{"compound": "TiSn3O8", "space_group": "Immm", "method": "rigid-ion Morse (force field)", "energy of mixing from TiO2 and SnO2 in the P42/mnm structure [meV/atom]": 6.825}